| Crystal | Space group | System | Theory | Remark | Result |
|---|---|---|---|---|---|
| CaO2 | Cmcm | - | PBEsol | - | lowest optical phonon at the zone centre (negative if imaginary) 27.45 cm⁻¹ |
| BaPdZn₂ | #166 | (0001) biaxial strain, ε = +1.2% | optB88-vdW | - | lowest optical phonon at the zone centre (negative if imaginary) 53.89 cm⁻¹ |
| black P | #64 | +4.5% [100]/[001] shear strain | LDA | - | lowest optical phonon at the zone centre (negative if imaginary) 105.2 cm⁻¹ |
| AgCuIn₂Te₄ | #82 | at 1 GPa | HSE06 | - | lowest optical phonon at the zone centre (negative if imaginary) 39.64 cm⁻¹ |
| Pb3Si5 | R3m | - | PBEsol | - | lowest optical phonon at the zone centre (negative if imaginary) 30.96 cm⁻¹ |
| V₆Mo₃MnCr₂ | #65 | uniaxial strain ∥ [010]: +1.2% | PET-OMat-S (machine-learned potential) | - | lowest optical phonon at the zone centre (negative if imaginary) 141.5 cm⁻¹ |
| BaPdTe2 | I-4m2 | - | PBEsol | - | lowest optical phonon at the zone centre (negative if imaginary) 40.35 cm⁻¹; resistivity from phonons at 300 K (in the basal plane) 91.68 μΩ cm; resistivity from phonons at 300 K (along c) 111.2 μΩ cm; electron-phonon coupling constant λ 0.872; electrons' mean free path at 300 K 3.502 nm |
| Sn₇C | #25 | - | r2SCAN | - | lowest optical phonon at the zone centre (negative if imaginary) 37.30 cm⁻¹ |
| InGa3As2Bi2 | Amm2 | - | r2SCAN | metallic, and in good metals electrons carry most of the heat; the lattice part leaves out scattering by electrons, so may be too high | lowest optical phonon at the zone centre (negative if imaginary) 33.73 cm⁻¹; mean lattice thermal conductivity at 300 K 7.244 W/(m K); mean lattice thermal conductivity at 300 K with a single isotope of each element 7.277 W/(m K) |
| Sc₃Se₂S | #71 | uniaxial strain ∥ [001]: +1% | r2SCAN | - | lowest optical phonon at the zone centre (negative if imaginary) 97.30 cm⁻¹ |
| ordered AgScS₁.₅Se₀.₅ | #5 | (001) biaxial strain, ε = +2% | r2SCAN | - | lowest optical phonon at the zone centre (negative if imaginary) 29.19 cm⁻¹; mean electronic relative permittivity 6.044; long-wavelength refractive index (mean over directions) 2.458 |
| Zr₃WIn₂C₂ | #156 | - | PET-MAD-S 1.6 (machine-learned potential) | - | lowest optical phonon at the zone centre (negative if imaginary) 56.41 cm⁻¹ |
| Zn4SeS2Te | I-4 | - | PBEsol | - | lowest optical phonon at the zone centre (negative if imaginary) 70.10 cm⁻¹; mean electronic relative permittivity 7.265; long-wavelength refractive index (mean over directions) 2.695; birefringence (extraordinary less ordinary index) 0.018 |
| ordered W₀.₅Mo₀.₅Ru₃ | #187 | - | PBEsol | - | lowest optical phonon at the zone centre (negative if imaginary) 112.0 cm⁻¹; resistivity from phonons at 300 K (in the basal plane) 28.78 μΩ cm; resistivity from phonons at 300 K (along c) 14.07 μΩ cm; electron-phonon coupling constant λ 0.683; electrons' mean free path at 300 K 3.918 nm |
| In₂GaSb₃ | #156 | - | r2SCAN | - | lowest optical phonon at the zone centre (negative if imaginary) 32.63 cm⁻¹; mean lattice thermal conductivity at 300 K 12.82 W/(m K); lattice thermal conductivity across the c axis at 300 K 13.19 W/(m K); lattice thermal conductivity along the c axis at 300 K 12.08 W/(m K); mean lattice thermal conductivity at 300 K with a single isotope of each element 12.93 W/(m K) |
| SrIrRhO₆ | #149 | - | LDA | doubtful | lowest optical phonon at the zone centre (negative if imaginary) 106.0 cm⁻¹ |
| BaHfSb2 | R-3m | - | SevenNet-0 (machine-learned potential) | - | lowest optical phonon at the zone centre (negative if imaginary) 63.06 cm⁻¹ |
| Nb₅Sn | #65 | - | MACE-MPA-0 (machine-learned potential) | - | lowest optical phonon at the zone centre (negative if imaginary) 84.78 cm⁻¹ |
| TiNi₃Zn₂ | #123 | - | PBEsol | - | lowest optical phonon at the zone centre (negative if imaginary) 109.0 cm⁻¹; resistivity from phonons at 300 K (in the basal plane) 22.95 μΩ cm; resistivity from phonons at 300 K (along c) 17.95 μΩ cm; electron-phonon coupling constant λ 0.425; electrons' mean free path at 300 K 5.908 nm |
| Pt2Pd3 | I4/mmm | +0.5% biaxial strain in the (110) plane | HSE06 | - | lowest optical phonon at the zone centre (negative if imaginary) 60.78 cm⁻¹ |
| TiCuAl₄ | #123 | - | MACE-MPA-0 (machine-learned potential) | - | lowest optical phonon at the zone centre (negative if imaginary) 154.9 cm⁻¹ |
| LiSmS2 | R-3m | +1.12% shear strain between [0001] and [11-20] | PBEsol | - | lowest optical phonon at the zone centre (negative if imaginary) 154.6 cm⁻¹ |
| LiFe₂IO₆ | #146 | - | HISS | - | lowest optical phonon at the zone centre (negative if imaginary) 18.11 cm⁻¹ |
| ordered TaNi₂Al₁.₅Ga₁.₅ | #139 | constrained to the V₂Ni₄Al₃Ga₃ lattice | MACE-MPA-0 (machine-learned potential) | - | lowest optical phonon at the zone centre (negative if imaginary) 93.66 cm⁻¹ |